ScTiFeCo intermetallic in F-43m
functional: DFT (r2SCAN)
shear modulus: 73.2 GPa
elastic modulus (E): 183 GPa
Poisson's ratio: 0.25
D_calc: 6.14 g cm⁻³
bulk modulus: 124 GPa
A_U: 0.26

Fe5GaP in P4/mmm
functional: DFT (r2SCAN)
P 3p orbital occupancy per atom: 4.0
occupied P 3p band centre relative to E_F: -5.47 eV

silver iron selenide (AgFeSe₂) in I-42d, at the lattice parameters of AgFeS₂
functional: HISS
lowest optical-branch frequency at the BZ center (negative for an imaginary mode): -34.64 1/cm

Co₂V₂O₅(SeO₃)₂ in P2₁/m
functional: r2SCAN+U
elastic stiffness constant C46: 11.8 GPa

CoSi₂/Si(001) Schottky junction, with segregated In
functional: r2SCAN with HSE06 band edges
remark: this method failed its lab check
n-type Schottky barrier: 0.68 eV
p-type Schottky barrier: 0.43 eV

La3Pb2Ga in P-3m1
functional: hybrid DFT (HSE06)
lowest optical-branch frequency at the BZ center (negative for an imaginary mode): 38.79 1/cm

nickel rhodium silicide (NiRhSi₂) in P4mm
functional: DFT (r2SCAN)
ρλ figure of merit along the worst transport axis: 14.3 ×10⁻¹⁶ Ω m²

Pd₄Pt₃Cu₂ intermetallic in C2/m
functional: DFT (r2SCAN)
CIE L*: 86
colour parameter a*: 0.00
colour coordinate b*: 4
C* (CIELAB color): 4

zirconium germanide (ZrGe) in Cmcm
functional: DFT (r2SCAN)
D_calc: 7.25 g cm⁻³
cohesive energy: 5.65 eV per atom
N(E_F): 0.293 per eV per atom

BiScRuO6 in P-31c
functional: DFT (r2SCAN)
μ_0M: 0.22 T
Fermi-level spin polarization: 60 %

LaPuBr6 in R-3
functional: r2SCAN+rVV10
magnetic moment per atom: 0.6 Bohr magnetons per atom

ordered Sr₀.₅Ca₀.₅Si₂ in P-3m1, cadmium substituting for calcium (Cd_Ca), sublattice concentration 1/4
functional: WC
remark: doubtful: it includes the strain energy of another functional's geometry
ΔE_sub: 2.4 eV

Ba2LaTaO6 in Fm-3m
functional: DFT (r2SCAN)
mean Bader charge on barium atoms: 1.60 e
mean Bader charge on lanthanum atoms: 2.09 e
mean Bader charge on tantalum atoms: 3.01 e
mean Bader charge on oxygen atoms: -1.38 e

zinc nitride (ZnN₆) in C2, P = 4 GPa
functional: DFT (PBEsol)
harmonic average of the effective mass of holes over crystal directions: 2.829 m₀
median of the optical transition energies: 5.677 eV

SrCa₈Ag₆ intermetallic in R-3
functional: DFT (r2SCAN)
mean Bader charge on strontium atoms: 1.23 e
mean Bader charge on calcium atoms: 1.26 e
mean Bader charge on silver atoms: -1.89 e

lanthanum thorium tantalum nitride (LaThTaN₄) in I4mm
functional: DFT (r2SCAN)
effective mass of conduction electrons within the a–b plane: 0.15 m₀

VOBr in Pmmn
functional: r2SCAN+rVV10
heat of formation: -2.0 eV per atom

titanium oxide (Ti₆O) in P-31m, at a temperature of 300 K
functional: DFT (r2SCAN)
remark: metallic, and in good metals electrons carry most of the heat; the lattice part leaves out scattering by electrons, so may be too high
Wiedemann–Franz electronic thermal conductivity at 300 K: 11 W/mK
lattice thermal conductivity along the a axis within a single 100 nm grain: 10 W/mK
intragranular κ_lat along the b axis (grain size 100 nm): 10 W/mK
lattice thermal conductivity along the c axis within a single 100 nm grain: 12 W/mK

Ti₅Cu₃ intermetallic in P4/mmm
functional: hybrid DFT (HSE06)
lowest optical-branch frequency at the BZ center (negative for an imaginary mode): 84.83 1/cm

ScZrCu10 in Pmmm
functional: DFT (r2SCAN)
unscreened Drude plasma frequency ħω_p: 4.47 eV
unscreened plasma energy (minimum over polarisation directions): 3.65 eV
lowest plasmon frequency: 12.30 eV
Q_LSP (−ε′/ε″) at 633 nm: 0.43
solar absorptance of an opaque sample: 32 %
visible transmittance T_vis at a film thickness of 10 nm: 29 %

Cr in Im-3m, substitutional cobalt (Co_Cr), Co doping level: 3.12%
functional: PBEsol+DMFT
largest long-lived d-shell local moment in the paramagnetic state: 0.642 Bohr magnetons
maximum short-time (τ = 0) d-shell moment: 1.948 Bohr magnetons

MgRhSn intermetallic in P4/nmm
functional: DFT (r2SCAN)
EFG asymmetry (Sn): 0.00

Rh₅Be₆Zn intermetallic in Immm
functional: DFT (r2SCAN)
average Bader volume of Rh: 20.3 Å³
average Bader volume of Be: 2.2 Å³
average Bader volume of Zn: 12.2 Å³

C₁₂H₁₂CuN₂O₂S in P-1
functional: r2SCAN+rVV10
C 2p orbital occupancy per atom: 2.7
carbon 2p band centre (filled states only, valence band top at zero): -5.39 eV
O 2p orbital occupancy per atom: 4.5
oxygen 2p band centre (filled states only, valence band top at zero): -4.31 eV
S 3p orbital occupancy per atom: 4.3
sulfur 3p band centre (filled states only, valence band top at zero): -1.85 eV

CaTiSiO₅ in C2/c, small electron polaron
functional: DFT (r2SCAN)
energy gain upon self-trapping: 0.60 eV
E_c − E_t: 1.57 eV
lattice deformation energy: 0.97 eV
migration barrier: 0.17 eV

a-Sr₀.₆La₀.₄O₁.₂/4H-SiC gate stack
functional: DFT (r2SCAN)
remark: a learned potential made the glass
dielectric film density: 4.773 g cm⁻³
ion-clamped dielectric constant of the insulator: 3.471

Mo₃Co–a-HfO₂ interface
functional: DFT (r2SCAN)
remark: a learned potential made the glass; this method failed a lab check: effective work function on HfO₂
effective work function: 3.925 eV

(120) ordered AlSb₀.₅As₀.₅ surface in Pmc2₁
functional: r2SCAN+rVV10
surface energy σ: 0.8 J/m2

cerium ruthenium germanide (CeRuGe₃) in Pm-3n
functional: DFT (r2SCAN)
shortest Ru–Ge distance: 2.52 Å
shortest Ce–Ge distance: 3.08 Å

aluminum vanadium oxide (AlVO₄) in C2/m, hydrogen at an interstitial site (Hᵢ), in the growth regime where the defect forms most readily
functional: r2SCAN with HSE06 band edges
formation energy at the VBM for charge state +1: -2.19 eV
formation energy at the VBM for charge state 0: 0.43 eV

CaMgTe2 in I-42d
functional: hybrid DFT (HSE06)
calculated VBM–CBM gap: 3.5 eV

RaLaCrTiO6 in F-43m
functional: r2SCAN+U
distance to the convex hull: 64 meV/atom
D_calc: 7.44 g cm⁻³
formation energy with SOC: -3.181 eV per atom